We ran PBEsol+D3(BJ) on the (11-20) surface of Bi2Sb2Te3 in R-3m (8.7 Å film) and found that its surface IP is 4.46 eV.